1. CdS–ZnMgS (Zn content 43.75%) heterointerface, (001) orientation, at the in-plane lattice constant of GaAs: HSE06 with spin–orbit coupling barrier height for electrons going from the first layer to the second layer 1.265 eV, barrier height for holes going from the first layer to the second layer 0.471 eV, calculated band gap Eg of the first layer 2.043 eV, calculated band gap Eg of the second layer 3.779 eV
2. In₀.₁₂₅Al₀.₆₂₅Ga₀.₂₅As₀.₂₅Sb₀.₇₅–InGaSb (In content 6.25%) heterointerface, (001) orientation, at the in-plane lattice constant of Al₀.₈₁₂₅Ga₀.₁₈₇₅Sb: HSE06 with spin–orbit coupling barrier height for electrons going from the first layer to the second layer -0.409 eV, barrier height for holes going from the first layer to the second layer -0.351 eV, calculated band gap Eg of the first layer 1.20 eV, calculated band gap Eg of the second layer 0.442 eV
3. β-(Al₀.₁₂₅Ga₀.₈₇₅)₂O₃–β-(In₀.₁₂₅Ga₀.₈₇₅)₂O₃ heterointerface, (010) orientation, at the in-plane lattice constant of β-Al₀.₇₅In₀.₅Ga₀.₇₅O₃: a dielectric-dependent hybrid with spin–orbit coupling barrier height for electrons going from the first layer to the second layer -0.406 eV, calculated band gap Eg of the first layer 5.06 eV, calculated band gap Eg of the second layer 4.74 eV